Computed values

CsK₂NpCl₆ (space group P2₁/c) | r²SCAN+U | site moments (Np): 3.70 μB
TiTaMo₆ (space group P4/mmm) | r2SCAN | states at Fermi level with spin-orbit coupling: 0.56 per eV per atom
Fe₅NiPt₆ (space group Cmmm) | r2SCAN | states at Fermi level with spin-orbit coupling: 0.50 per eV per atom | cohesive energy with spin-orbit coupling: 5.19 eV/atom
CaAgBi (space group P6₃mc) | r²SCAN+rVV10 | shear modulus: 28.2 GPa | Young's modulus: 71.8 GPa | Poisson ratio: 0.27 | density: 7.57 g/cm³ | hydrostatic bulk modulus: 51.4 GPa | universal anisotropy index: 0.24
chalcopyrite copper indium ditelluride, Au incorporated on the In sublattice (Au(In)), 1 in 8 | vdW-DF3-opt1 | calculated gap between filled and empty levels: 0.000 eV
ordered Sr₀.₅Ca₁.₅Ga (space group P4mm) | PET-MAD-S 1.6 (machine-learned potential) | lowest optical phonon at the zone centre (negative if imaginary): 45.44 cm⁻¹
BaGeF₆ (barium fluorogermanate) (space group R3̄m), (101̄0) facet, top layer F (out of 3 F), then 2 F (out of 3 F) and BaGe, from the bulk band edges | r2SCAN | surface ionization energy: 9.6 eV
C₂HCl₅ (space group P2₁/c) | r2SCAN | r2SCAN gap without the coupling: 5.01 eV
SrCaMgPBi (space group Cmc2₁) | PET-MAD-S 1.6 (machine-learned potential) | bulk modulus: 37 GPa
Mn₂FeNi₉ (space group P4/mmm) | r2SCAN | energy of formation: -0.2 eV per atom
NiRhPdPt (space group I-4m2) | r²SCAN+SOC | magnetic anisotropy constant: 1.74 MJ/m³ | magnetic anisotropy energy: 0.30 meV per magnetic atom | magnetic anisotropy field: 7.3 T | magnetic hardness parameter: 2.48 | bound on the energy product: 71 kJ/m³ | spin magnetisation: 0.60 T
CaSO4 (space group Pmn21) | r2SCAN | mean electron mass: 0.52 electron masses